At the r2SCAN level, Co2NiPtAl4 (R-3m) shows a volume of the unit cell (hexagonal axes, Z = 3) of 298.3 Å³.
According to r2SCAN, Ba4S7SeSn2 (P1, #1) has a unit cell volume (14 atoms) of 431.1 Å³.
At the PBEsol level, FMnN (Pmn2_1, #31) (remark: doubtful: it relaxed to a cell whose proportions differ from the given one's by over 8%) shows a unit cell volume (6 atoms) of 57.88 Å³.
At the HSE06 level, CaHfLa2O6 (P2_1/c, #14) shows a unit cell volume (20 atoms) of 289.2 Å³ and a volume per atom of 14.46 Å³.
According to r2SCAN, double perovskite strontium aluminum tantalate (Fm-3m, #225) has a volume of the unit cell (40 atoms) of 473.5 Å³.
At the PBEsol level, Mo2NbTi (Fm-3m, #225) shows a cell volume V (Z = 4) of 252.3 Å³.
At the r2SCAN level, As6Cs3Fe4Mn2 (Fmmm, #69) shows a unit cell volume (60 atoms) of 1514 Å³.
At the PBE level, Li3Ca4Ag (Im-3m) shows a unit-cell volume of 466.4 Å³ and a number of atoms in the cell of 16.
At the SevenNet-l3i5 (machine-learned potential) level, Hf2ZrPd4Si4 (Immm) shows a volume of the conventional unit cell (22 atoms) of 358.5 Å³ and a volume per atom of 16.29 Å³.
According to PBE+D3(BJ), monoclinic molybdenum ditelluride has a unit-cell volume of 291.0 Å³ and a number of formula units Z of 4.
According to BEEF-vdW, Mg3S4Sr (Cmmm, #65) has a volume of the conventional unit cell of 327.6 Å³ and a number of atoms in the cell of 16.
At the PBEsol level, silver gallium sulfide (R-3m, #166) shows a cell volume (hexagonal axes) of 239.7 Å³ and a number of formula units Z of 3.